Computed values

Compound; Space group; System; Functional; Result
AlAg2F6; P2_1/c, No. 14; (010) slab, terminated by a half-occupied layer of F, with F, F, Ag, Al, Ag, F, F, 2 F and F beneath; r2SCAN; outward relaxation of surface F atoms relative to the slab center -0.21 Å
ZnAuPd2Sc4; R-3m, No. 166; (0001) slab, terminated by a half-occupied layer of Au, with Sc beneath; r2SCAN; outward relaxation of surface Au atoms relative to the slab center -0.31 Å
Pd2La5O12; C2/m, No. 12; (11-2) slab, O-terminated, with PdO4, O and 5 La beneath; r2SCAN; outward relaxation of surface O atoms relative to the slab center -0.09 Å
plutonium oxyfluoride; P4/nmm, No. 129; (101) slab, OF-terminated, with Pu beneath; r2SCAN; "outward relaxation of surface F atoms relative to the slab center -0.12 Å; outward relaxation of surface O atoms relative to the slab center -0.04 Å"
B1 zinc(II) oxide; -; (311) slab, terminated by a half-occupied layer of O, with Zn beneath; r2SCAN; outward relaxation of surface O atoms relative to the slab center -0.02 Å
BaP2; P2_1/c, No. 14; (001) slab, P-terminated, with Ba and P beneath; r2SCAN+rVV10; outward relaxation of surface P atoms relative to the slab center 0.02 Å
defect spinel Ti3Zn2O8; -; (210) slab, terminated by O (out of TiO), with O, Zn, TiO3, Ti (out of TiO) and 3 O beneath; r2SCAN; outward relaxation of surface O atoms relative to the slab center 0.12 Å
Zn2CdMgTe4; I-42m, No. 121; (102) slab, Zn2CdMgTe4-terminated, with Zn2CdMgTe4 beneath; r2SCAN+rVV10; "outward relaxation of surface Te atoms relative to the slab center 0.19 Å; outward relaxation of surface Zn atoms relative to the slab center -0.59 Å; outward relaxation of surface Cd atoms relative to the slab center -0.55 Å; outward relaxation of surface Mg atoms relative to the slab center -0.50 Å"
Co4Ga3Ge; P4/mmm; (001) surface, ending in half a plane of Ge over Co; r2SCAN; outward relaxation of surface Ge atoms relative to the slab center -0.29 Å
niobium disulphide; R-3m, No. 166; (10-110) slab, terminated by a half-occupied layer of S, with Nb beneath; r2SCAN+rVV10; outward relaxation of surface S atoms relative to the slab center -0.10 Å
PtLi8O6; R-3, No. 148; (0001) slab, terminated by 3 Li, with 3 O beneath; r2SCAN; outward relaxation of surface Li atoms relative to the slab center -0.03 Å
CaF2-type Ga2Pt; -; (100) slab, terminated by a half-occupied layer of Ga, with Pt beneath; r2SCAN; outward relaxation of surface Ga atoms relative to the slab center -0.36 Å
defect chalcopyrite ZnGa2S4; I-4; (100) surface, ending in half a plane of S over ZnGa2; r2SCAN; outward relaxation of surface S atoms relative to the slab center 0.10 Å
Ba2Ni2ClF7; P21/m; (100) surface, ending in 2 F over 2 F and Ba; r2SCAN+U; outward relaxation of surface F atoms relative to the slab center -0.08 Å
cubic Laves phase Ru2Np; -; (100) slab, terminated by a half-occupied layer of Np, with 2 Ru beneath; r2SCAN; outward relaxation of surface Np atoms relative to the slab center -0.22 Å
GaPtNd; Pnma, No. 62; (101) slab, NdPt-terminated, with Nd beneath; r2SCAN; "outward relaxation of surface Pt atoms relative to the slab center -0.43 Å; outward relaxation of surface Nd atoms relative to the slab center -0.12 Å"